formula; symmetry; system; functional; largest atomic shift in the host crystal [Å]
TiZr2C3; #139; neutral hydrogen interstitial (H_{i}), 30-atom cell; r²SCAN; 0.153
Fe6Co4PdNi; P2/m; neutral N interstitial, 24-atom cell; GGA-PBEsol; 0.276
HfZrO4; I41md; neutral O vacancy (site 2 of 5), 48-atom cell; r²SCAN; 0.088
MoNbTa2B4; #38; neutral vacant boron site (Va_{B}) (site 1 of 3), 24-atom cell; r²SCAN; 0.065